First-principles data

compound; space group; case; theory; result
LiTmNiSn; F-43m; 119Sn Mössbauer spectrum; r²SCAN; "δ(Sn) relative to CaSnO3 or SnO2 1.45 mm/s; quadrupole splitting ΔE_Q of Sn 0.00 mm/s"
Ba2HgO2Br2; C2/m; uniaxial ε_[001] = +2.4%, ε_⊥ = 0; r²SCAN; calculated energy band gap 3.89 eV